DFT results

Compound  Symmetry  Case  Theory  Remark  Result
terbium iron garnet (TbIG)  -  -  r²SCAN0  -  elastic constant C33 296 GPa; elastic constant C44 83.5 GPa; elastic constant C66 83.5 GPa
Y4Ni4Bi3Sb5  P-4m2, tetragonal  -  r2SCAN  -  interband ε2 (3 eV) 9.6; interband ε2 (5 eV) 7.7
yavapaiite-type BaHf(PO4)2  -  K_Ba, growth conditions most conducive to defect formation  r²SCAN with HSE06 band edges  further charges may be stable  formation energy with Fermi level at valence band top (charge 0) 1.54 eV; formation energy with Fermi level at valence band top (charge -1) 3.21 eV
Nb3WSeTe7  Cm, monoclinic  Sb_Se, substituted fraction x = 1/4  r²SCAN+rVV10  doubtful: the cells may differ in a second way, such as a distortion that only some of them made, so their differences needn't come from the stated change  substitution energy 1.3 eV
Sb2AsS2  C2/m, monoclinic  negative charge carriers (e⁻)  r²SCAN + SOC  The undoped crystal's own electrons and holes change the coefficient by 10 μV/K or more up to 10¹⁸ per cm³ at 600 K and up to 10¹⁹ at 900 K, and the second set's often at heavier doping and lower temperature too. Those values hang on the gap, and on giving electrons and holes the same relaxation time. r2SCAN usually makes a gap too narrow. HSE06 gives these bands a gap of 0.59 eV  Seebeck coefficient at 600 K (doping 1e+18 per cm³) -295 μV/K; Seebeck coefficient at 600 K (doping 1e+19 per cm³) -281 μV/K; Seebeck coefficient at 600 K (doping 1e+20 per cm³) -125 μV/K; Seebeck coefficient at 600 K (doping 1e+21 per cm³) -69 μV/K
CaFe2F10  Pc, monoclinic  -  r²SCAN+U  -  gap slope with pressure 78.1 meV/GPa; theoretical gap slope with log volume -1.50 eV; theoretical least direct gap slope with log volume -1.64 eV; log moment slope with log volume 0.01; hydrostatic bulk modulus 19.2 GPa
TmCo4B  P6/mmm, hexagonal  -  r2SCAN  -  reflectance (450 nm) 53 %; reflectance (550 nm) 58 %; reflectance (633 nm) 62 %; reflectance (650 nm) 62 %
HoNi2Si2  I4/mmm, tetragonal  -  r2SCAN  -  absorption of a small sphere in water (400 to 700 nm) 22 μm²/μm³; absorption of a small sphere in water (700 to 1350 nm) 7.0 μm²/μm³
Al3SbTe2  Immm, orthorhombic  -  r²SCAN+D3(BJ)+SOC  doubtful: it includes the strain energy of another functional's geometry  energy of formation -0.2 eV/atom
TlPb2BrCl4  C2/m, monoclinic  -  r²SCAN shifted to the HSE06 gap + SOC  -  onset of direct absorption at 1 per μm 3.31 eV; theoretical onset above band gap 0.20 eV; onset of direct absorption at 10 per μm 3.70 eV; direct absorption at 589 nm 0.00 per μm; efficiency of an ideal solar cell 0.5 μm thick by direct absorption 2.3 %
Ga3N2As  P3m1  +2% biaxial strain in the (10-10) plane  HSEsol  -  volume 15 Å³/atom
Au2AsP2  C2/m  holes  r²SCAN + SOC  The undoped crystal's own electrons and holes change the coefficient by 10 μV/K or more up to 10²⁰ per cm³ at 300 K, up to 10²⁰ at 600 K and up to 10²⁰ at 900 K, and the second set's often at heavier doping and lower temperature too. Those values, of which some even have their sign reversed, hang on the overlap, and on giving electrons and holes the same relaxation time. r2SCAN can close a real gap. HSE06 gives these bands no gap  Seebeck coefficient at 900 K (doping 1e+18 per cm³) -3 μV/K; Seebeck coefficient at 900 K (doping 1e+19 per cm³) 4 μV/K; Seebeck coefficient at 900 K (doping 1e+20 per cm³) 63 μV/K; Seebeck coefficient at 900 K (doping 1e+21 per cm³) 68 μV/K
Sr2Rh3IrSb4  P-4m2, tetragonal  (001) facet, top layer a half layer of Sr, then Sb  r2SCAN  -  work function 2.2 eV
Mg4SiGeO8  F-43m, cubic  -  PBEsol  -  volume 10 Å³/atom
Y2Mg2Cu  Ibam, orthorhombic  -  r2SCAN  -  reflectance (450 nm) 60 %; reflectance (550 nm) 64 %; reflectance (633 nm) 64 %; reflectance (650 nm) 64 %
NbMo14Al  Cmmm, orthorhombic  -  r2SCAN  -  mean Bader charge (Nb) 0.67 e; mean Bader charge (Mo) -0.11 e; mean Bader charge (Al) 0.91 e
Lu2CN2O2  P-3m1  -  HSE06+BSE  doubtful  binding energy of the lowest direct exciton 0.709 eV; refractive index at 589 nm with excitons 2.053
Ca(PF6)F  P-1, triclinic  -  r2SCAN  -  rms displacement at 298 K (Ca, a) 0.105 Å; rms displacement at 298 K (Ca, b) 0.123 Å; rms displacement at 298 K (Ca, c) 0.118 Å; rms displacement at 298 K (P, a) 0.101 Å; rms displacement at 298 K (P, b) 0.113 Å; rms displacement at 298 K (P, c) 0.107 Å
Ni2HfSb  P6_3/mmc, hexagonal  (10-12) facet  BEEF-vdW, on RPBE's structures  -  adsorption energy of CH3 by BEEF-vdW 0.13 eV
melt-quenched amorphous titanium tantalum oxide (Ta/(Ti+Ta) = 0.14)  -  -  r²SCAN+rVV10  a learned potential made the glass  harmonic heat capacity (500 K) 0.679 J/(g K); harmonic heat capacity (600 K) 0.705 J/(g K)
La3AuIn2Se8  I-42d, tetragonal  -  r2SCAN  -  volume 28 Å³/atom
PuOSe  P4/nmm  -  r2SCAN  -  net moment 0.0 μB/atom
Ca2MgZn3  P6_3/mmc, hexagonal  -  r2SCAN  -  energy of formation -0.2 eV/atom
AgRhF6  P-1, triclinic  -  r2SCAN  -  theoretical least direct gap 0.17 eV
NiSn  P6/mmm, hexagonal  -  Meep, on r²SCAN  -  wire-grid extinction ratio at 248 nm 28.9 dB; wire-grid transmittance at 248 nm 48 %
Ir2Zn11  I-43m, cubic  -  r2SCAN  metallic, and in good metals electrons carry most of the heat  bulk over shear modulus 2.31; longitudinal sound speed 4.41 km/s; transverse sound speed 2.31 km/s; mean sound speed 2.58 km/s; Debye temperature 318 K; minimum lattice thermal conductivity 0.86 W/(m K)
Y2Mg3Ni2  C2/m  -  r2SCAN  -  resistivity times mean free path along worst axis 20.8 ×10⁻¹⁶ Ω m²
Ba2Ti11O24  P1  -  r2SCAN  -  switching barrier upper bound 56.6 meV/atom; polar well depth upper bound 56.6 meV/atom; ideal switching field upper bound 138 MV/cm; non-polar reference's energy above the crystal 56.6 meV/atom
Rb3K4AgCl8  C2/m, monoclinic  -  r²SCAN+rVV10  -  distance to the next valence band 0.28 eV
Sn2Ta2O7  Fd-3m  on the r2SCAN structure  PBE0  -  theoretical band gap 3.0 eV
TaCoB2  Pnma, orthorhombic  -  r2SCAN  -  reflectance (450 nm) 46 %; reflectance (550 nm) 48 %; reflectance (633 nm) 52 %; reflectance (650 nm) 53 %
Ag3Zn2Al6  R-3m, rhombohedral  Sn_Zn, substituted fraction x = 1/8  r²SCAN+D3(BJ)-ATM  doubtful  substitution energy 0.8 eV